First-principles data

[HSE] TiCoZn [Cmcm]: lowest zone-centre optic mode frequency (negative when imaginary) = 106.8 cm-1
[r2SCAN+rVV10] Ag4TiTe4 [Ama2]: average volume per atom = 24.9 Å3/atom
[r2SCAN+rVV10] Cs2TcOBr5 [I4mm]: average volume per atom = 32.3 Å3/atom
[SevenNet-l3i5 (machine-learned potential)] Mg3Au2Zn [Cmmm], -3% uniaxial strain along [010], other dimensions held: E_strain = 4.752 meV/atom, stress along the uniaxial loading direction (positive for tension) = -2.970 GPa
[r²SCAN] Y3ZrAg2 [P4/mmm]: compression modulus = 65 GPa
[r2SCAN+U] Bi2CoSnO6 [P21/c]: magnitude of the Co quadrupole coupling constant = 101 MHz, position of the highest-frequency peak in the cobalt NQR spectrum = 21.3 MHz, Sn-site V_zz = 2.01 ×10²¹ V/m², EFG asymmetry (Sn) = 0.61
[r2SCAN+rVV10] EuPd2Si2 [I4/mmm] (remark: the same as without the splitting, since it is a metal in r²SCAN+rVV10): frequency of the highest optical mode at Γ with LO–TO splitting = 367 cm-1
[r²SCAN] Ca3Mg2Al7 [R-3m]: ε_2^inter(3 eV) = 15, ε_2^inter(5 eV) = 3.6
[r²SCAN] Ni7Pt5 [P2]: modulus of rigidity (G) = 85.3 GPa, Young's modulus = 226 GPa, Poisson ratio = 0.33, density ρ = 14.9 g/cc, B = 217 GPa, elastic anisotropy index Aᵁ = 0.76
[r2SCAN+U] FeSnF6 [P-1]: elastic stiffness constant C45 = -1.2 GPa, elastic stiffness constant C46 = -6.6 GPa, elastic stiffness constant C56 = -8.5 GPa
[r²SCAN] GaAlAsSb [Cm], Ge substitutional on Ga (GeGa) (site 1 of 3), site fraction 1/9: cell parameter a = 18.17 Å, b = 4.223 Å, unit-cell parameter c = 8.360 Å, avg. dopant–NN distance (4 neighbors) = 2.633 Å, atomic volume change ΔΩ/Ω_0 = 0.703 %
[rev-vdW-DF2] V3Te2 [I4/mmm]: near-Fermi-level density of states (DOS, window half-width ≈ 0.4 eV) = 0.722 states/eV per atom
[HSE] α-Al2O3 [R-3c], N on O's site next to interstitial Cu (remark: the host may rearrange around N_O–Cu_i(-2)): magnetic moment (q = -2) = 0 μ_B
[r2SCAN+rVV10] Mo2N (100)/La2O2Te (102): shortest distance across the interface = 2.03 Å, interface dipole potential step ΔV = 1.77 eV
[r²SCAN] PdPtCu3 [C2/m]: Pd-site V_zz = -1.23 ×10²¹ V/m², magnitude of the Pd quadrupole coupling constant = 19.7 MHz, position of the highest-frequency peak in the palladium NQR spectrum = 5.87 MHz
[PET-OMat-S (machine-learned potential)] SiO2 [I41/amd], in the GeO2 lattice: lowest zone-centre optic mode frequency (negative when imaginary) = 111.0 cm-1
[r²SCAN] Ba2Au6SiBi [R-3m]: number of 6s electrons per bismuth atom in filled states = 1.9, mean energy of the filled bismuth 6s states measured from the Fermi level = -10.92 eV, number of 6p electrons per bismuth atom in filled states = 3.9, mean energy of the filled bismuth 6p states measured from the Fermi level = -2.84 eV
[r²SCAN] SrRuPdSn2 [P4/nmm]: ρλ along the worst axis = 30.4 ×10⁻¹⁶ Ω m²
[r²SCAN] BaVSbO6 [P-31c]: max. polar LO freq. = 705 cm-1
[r2SCAN+U] NiMnSbO6 [P-31c]: NN Mn–O separation = 1.89 Å, NN Sb–O separation = 1.98 Å, NN Ni–O separation = 2.08 Å
[r2SCAN+rVV10] Sn (110)/BaZrN2 (001): shortest distance across the interface = 2.24 Å, interface dipole potential step ΔV = 3.55 eV
[r2SCAN+U] Cs2AcNp2O7 [P21]: distance to the convex hull = 27 meV/atom, density ρ = 7.75 g/cc
[r2SCAN+rVV10] LiCuGeS3 [P21/m]: electron effective mass = 0.39 m_e
[HSE06 + SOC] SrMgBiF [P4/nmm]: σ/τ (undoped, 600 K) = 0.0023 ×10¹⁸ per Ω m s, σ/τ (undoped, 900 K) = 0.051 ×10¹⁸ per Ω m s
[r2SCAN + SOC] Li3As [P63/mmc] (remark: The undoped crystal's own electrons and holes change the coefficient by 10 μV/K or more up to 10¹⁸ per cm³ at 900 K, and the second set's often at heavier doping and lower temperature too. Those values hang on the gap, and on giving electrons and holes the same relaxation time. r2SCAN usually makes a gap too narrow. HSE06 gives these bands a gap of 1.08 eV): intrinsic thermopower at 600 K = -428 μV/K, intrinsic thermopower at 900 K = -302 μV/K
[r2SCAN with HSE06 band edges] RhPb2 on AlGaN2(0001) (remark: this method failed its lab check): Schottky barrier to the conduction band = 1.54 eV, Schottky barrier to the valence band = 2.65 eV
[r²SCAN] NaYP2O7 [P21], evaluated at temperature T = 300 K: single-grain lattice thermal conductivity κ_l (b axis, 100 nm grain) = 1.1 W m⁻¹ K⁻¹
[r2SCAN+rVV10] CuN4O10 [P21/m]: average volume per atom = 11.5 Å3/atom
[r²SCAN] NiAlSi [R-3m]: mean Bader charge on nickel atoms = -2.01 e, mean Bader charge on aluminum atoms = 1.98 e, mean Bader charge on silicon atoms = 0.03 e
[r²SCAN] SmRh3C [Pm-3m]: compression modulus = 208 GPa
[r2SCAN+rVV10 with HSE06 band edges] AlF3 (0001) grown on hexagonal MoTe2 (0001): E_v(film) - E_v(substrate) = -9.37 eV, E_c(film) - E_c(substrate) = 0.17 eV
[r²SCAN] ZrOSe [P213]: Zr-site V_zz = 5.09 ×10²¹ V/m², EFG asymmetry (Zr) = 0.00, magnitude of the Zr quadrupole coupling constant = 21.6 MHz, position of the highest-frequency peak in the zirconium NQR spectrum = 6.49 MHz, O-site V_zz = -3.10 ×10²¹ V/m², EFG asymmetry (O) = 0.00